Computed values

| compound | symmetry | system | theory | remark | result |
|---|---|---|---|---|---|
| trigonal Ga5Al3Se5S3 | P3m1 | pressurized to 4.5 GPa | PET-OMat-S+D3(BJ) (machine-learned potential) | - | volume 21.1 Å³/atom |
| monoclinic MgZn2S3 | Cc | temperature: 300, mass of: Mg, mass: 65.4 | Boltzmann equation in r²SCAN, with Mg's mass set to 65.4 | - | mean lattice thermal conductivity at 300 K by the Boltzmann equation in r2SCAN, with one element's mass changed 23.38 W/(m K); lattice thermal conductivity in its best direction at 300 K by the Boltzmann equation in r2SCAN, with one element's mass changed 24.63 W/(m K); lattice thermal conductivity in its worst direction at 300 K by the Boltzmann equation in r2SCAN, with one element's mass changed 22.73 W/(m K); ratio of the best direction's lattice thermal conductivity to the worst's at 300 K by the Boltzmann equation in r2SCAN, with one element's mass changed 1.08; mean lattice thermal conductivity with one isotope of each element at 300 K by the Boltzmann equation in r2SCAN, with one element's mass changed 25.12 W/(m K); mean width of the phonons, as a share of their frequency, at 300 K by the Boltzmann equation in r2SCAN, with one element's mass changed 1.74 % |
| SrV2O6 | C2/m | F on O's site, site 4i at 0.32 0 0.85 | hybrid DFT (HSE06) | The perfect crystal gains by a distortion that a defect or a carrier set off in another calculation, so it is probably unstable at 0 K, and these numbers are for the undistorted form | transition level above valence band (+1/0) 2.05 eV; transition level below conduction band (+1/0) 1.95 eV |
| monoclinic Sr2Pt6GaGe | C2/m | - | DFT (r2SCAN) | - | wavelength (dip in reflectance) 550 nm; reflectance (dip in reflectance) 49 % |
| monoclinic Sn4PbCdSe6 | C2/m | - | hybrid DFT (HSE06) | - | computed band gap 0.47 eV |
| MnCN2 | R-3m | - | revPBE0 | - | largest spin moment on one atom 4.483 μB |
| rhombohedral Co3Al4 | R-3m | - | DFT (r2SCAN) | - | states at the Fermi level 0.66 per eV per atom |
| tetragonal SrMg2PtCd | I4mm | constrained to the SrMg2PtIn lattice | DFT (PBEsol) | - | density of states within about 0.2 eV of the Fermi level 0.503 states/eV per atom; Drude plasma energy (mean over directions) 5.046 eV; Drude plasma energy (in the basal plane) 4.968 eV; Drude plasma energy (along c) 5.198 eV; resistivity times mean free path, ρλ (mean over directions) 14.18 10⁻¹⁶ Ω m²; resistivity times mean free path, ρλ (in the basal plane) 14.13 10⁻¹⁶ Ω m² |
| half-Heusler NiZnSb | - | (110) surface, spin polarisation off | DFT (r2SCAN) | - | surface energy 1.05 J/m2 |
| CoAl5 | I4/mcm | - | DFT (r2SCAN) | - | bulk modulus 110 GPa |
| monoclinic Cs2(SeH)I | P2_1/m | - | r²SCAN+rVV10 | - | electrons per atom (filled shells, I 5p) 5.7; band centre from the valence band top (filled shells, I 5p) -1.41 eV |
| Dy(HCO2)3 | R3m | - | hybrid DFT (HSE06) | 4f levels left out | computed band gap 5.84 eV |